Ag2IBr (I-42d) was studied in r2SCAN+rVV10, where its basal-plane hole effective mass equals 1.1 mₑ and its hole eff. mass (c direction) equals 1.0 mₑ.
Tl$_3$(HSeO$_4$)(SeO$_4$) (No. 8) was studied in r²SCAN, where its effective mass of holes at 2° to the bc-plane normal equals 2.1 mₑ, its b-axis hole effective mass equals 3.0 mₑ and its m* of holes at 2° from the c-axis equals 4.1 mₑ.
Ba$_2$Cu$_2$FeF$_{12}$ (No. 2) was studied in r2SCAN+U, where its hole effective mass m$_h$* at 17° to the [11$\bar{1}$] axis equals 3.2 mₑ and its hole effective mass m$_h$* at 4° to the [1$\bar{1}$1] axis equals 5.2 mₑ.
Within r²SCAN, KMnCrSe$_3$ (No. 11) is found to have a b-axis hole effective mass of 0.28 mₑ.